Computed values

IrPtGe6S2 [P-1, No. 2] was studied in r2SCAN meta-GGA, where its minimum Ge–S interatomic distance equals 2.37 Å, its minimum Ir–Ge interatomic distance equals 2.42 Å and its minimum Pt–Ge interatomic distance equals 2.49 Å.

Within r²SCAN with HSE06 band edges, a missing S atom in AgTaS3 [Cmcm, No. 63] (at (0, 0.33, 0.57), Wyckoff 8f) (remark: further charges may be stable) is found to have an E(2+/1+) - E_VBM of 0.28 eV, an E_CBM - E(2+/1+) of 0.11 eV, an E(1+/0) - E_VBM of 0.36 eV and an E_CBM - E(1+/0) of 0.03 eV.

Within r2SCAN meta-GGA, CaGaIrO6 [P-31c, No. 163] (temp. 600 K) is found to have a lattice thermal conductivity κ_L of an individual 100 nm crystallite along the a axis of 2.2 W/mK, a lattice thermal conductivity along the b axis within a single 100 nm grain of 2.2 W/mK and a c-axis κ_ph within one 100 nm crystallite of 1.3 W/mK.

A C–Sn defect pair (C_i–Sn_C) in cubic diamond (carbon) was studied in HSE06 hybrid DFT (remark: Sn_C–C_i(0) may not be converged), where its association energy (positive means attraction) for E_F at midgap equals 2.09 eV and its association energy (positive means attraction) for neutral pair from neutral constituents equals 2.09 eV.

Li2Zr(PO4)2 [P-3, No. 147] was studied in r2SCAN meta-GGA, where its atomic volume equals 12 Å3/atom.

Within HSE06+BSE, Rb3RhH6 [Fm-3m, No. 225] is found to have a n at 589 nm including e–h interaction of 1.998.

Within PET-MAD-S 1.6 (machine-learned potential), CuBiOTe [P4/nmm] (-1.5% uniaxial strain along [100]) is found to have a frequency of the lowest Γ-point optical mode (negative values denote imaginary frequencies) of 40.07 cm-1.

Y2Zr2S7 [Imm2, No. 44] was studied in r2SCAN meta-GGA (remark: elastically unstable), where its density equals 4.44 g/cm^3.

Within G0W0 with the Bethe-Salpeter equation (from r²SCAN), Nd2NCl2F [Ibam, No. 72] (remark: estimated for the indirect exciton, with the direct one at 3.95 eV; 4f levels left out) is found to have a theoretical optical bandgap at the G0W0/BSE level of 3.83 eV.

SrCaGa4O8 [Imm2] was studied in r2SCAN meta-GGA, where its C11 equals 148 GPa, its C12 equals 54.7 GPa, its C13 equals 50.0 GPa, its C22 equals 171 GPa, its C23 equals 74.1 GPa and its C33 equals 161 GPa.

LaPdPb [P-62m, No. 189] was studied in PBEsol + SOC, where its electron–phonon coupling constant λ equals 0.19, its share of the total EPC constant due to the three lowest-frequency phonon branches equals 19 %, its T_c equals 0.00 K, its anisotropic T_c equals 0.00 K, its renormalized Sommerfeld coefficient γ_0(1 + λ_ep) equals 2.6 mJ/(K² mol of formula units) and its sum of the spin-up and spin-down DOS at the Fermi energy equals 0.31 per eV per atom.

Electrons in C10H6CaN4O4 [I41/amd] was studied in HSE06 + SOC, where its thermopower at 300 K for a doping level of 1e+18 cm⁻³ equals -702 uV/K, its thermopower at 300 K for a doping level of 1e+19 cm⁻³ equals -504 uV/K, its thermopower at 300 K for a doping level of 1e+20 cm⁻³ equals -305 uV/K and its thermopower at 300 K for a doping level of 1e+21 cm⁻³ equals -109 uV/K.